crystal; symmetry; system; method; remark; result
Mn2FeZn; P4mm; -; r2SCAN meta-GGA; -; "stiffness matrix element C11 217 GPa; stiffness matrix element C12 -15.2 GPa; stiffness matrix element C13 62.7 GPa; stiffness matrix element C33 151 GPa; stiffness matrix element C44 86.8 GPa; stiffness matrix element C66 27.9 GPa"
YSc5Ni6; Cmmm; -; r2SCAN meta-GGA; -; "wavelength of the dip in R(λ) 560 nm; dip reflectance 35 %"
Ga2S5; C2/c; -; HSE06+D3; -; "calculated minimum vertical gap between the valence and conduction bands 2.55 eV; calculated E_g (with SOC) 2.55 eV; density ρ 3.42 g/cm^3; energy above the convex hull of competing phases 66 meV per atom"
LaCu2O4; I41/a; -; r2SCAN meta-GGA; -; "La-projected ⟨ω_ph⟩ 137 cm^-1; Cu-projected ⟨ω_ph⟩ 244 cm^-1; O-projected ⟨ω_ph⟩ 413 cm^-1"
SrCa3Rh; R-3m; -; DFT (PBEsol); -; average DOS within approximately ±0.4 eV of the Fermi level 0.753 states/eV per atom
InSe3; P1; -; r2SCAN and r2SCAN+rVV10; -; "clamped-ion dielectric permittivity ε(∞) 8.53; ε_ion 5.72; refractive index 2.92; optical anisotropy Δn 0.403; normal-incidence reflectance below the band gap 0.240; electronic part of the polarisability (α_el) 19.6 Å³ per formula unit"
YVO4; I41/amd; F-on-O substitution; HSE06 hybrid DFT; further charges may be stable; emission FWHM at 300 K for hole capture in charge state 0 0.79 eV
LiY4S5; I4/m; -; r2SCAN meta-GGA; -; "V_zz(Li) -0.02 ×10²¹ V/m²; V_zz(Y) 0.52 ×10²¹ V/m²; η of the EFG at Y 0.51"
Co5GaBC; Imm2; -; HSE06 hybrid DFT; doubtful: it relaxed to a cell whose proportions differ from the given one's by over 8%; calculated bandgap energy 0.0 eV
ZrTi2CuIn2; I4/mmm; -; PET-OMat-S (machine-learned potential); -; lowest zone-center optical phonon frequency (negative if imaginary) 61.73 cm^-1
pyrochlore Ho2Sn2O7; -; -; r2SCAN meta-GGA; -; "ω_max 774 cm^-1; average phonon frequency 344 cm^-1; first-moment Debye temperature 660 K; largest phonon band gap 19 cm^-1; energy of zero-point lattice vibrations 64.0 meV per atom; isochoric specific heat capacity (298 K) 0.313 J/(g K)"
PrEuTiO4; P-1; -; r2SCAN+U; -; enthalpy of formation -3.4 eV per atom